Pt7Ni2 (space group P-31m)
functional: PET-OMat-S (machine-learned potential)
unit cell volume: 132.4 Å³
number of formula units Z: 1

trigonal Zn2MgO3 (space group P3m1, No. 156)
functional: DFT-r2SCAN
unit cell volume: 141.7 Å³
number of formula units Z: 2

trigonal K5RbAs2 (space group P3m1, No. 156)
functional: DFT-PBEsol
unit cell volume: 299.1 Å³
number of formula units Z: 1

alpha-KNO3 (space group Pnma, No. 62)
functional: DFT-r2SCAN
unit cell volume (20 atoms): 310.4 Å³

rhombohedral VTi3C2N2 (space group R3m, No. 160)
functional: DFT-r2SCAN
unit cell volume (hexagonal axes, Z = 3): 229.7 Å³
volume per atom: 9.570 Å³

monoclinic Rh2Ni2Mo (space group C2/m, No. 12)
functional: DFT-r2SCAN
unit cell volume (20 atoms): 256.0 Å³

orthorhombic CuBi2CsS4 (space group Cmc21, No. 36)
functional: r2SCAN+rVV10
unit cell volume (32 atoms): 827.8 Å³

triclinic Bi2Li4O5 (space group P-1, No. 2)
functional: DFT-r2SCAN
unit cell volume (Z = 2): 284.0 Å³
volume per atom: 12.91 Å³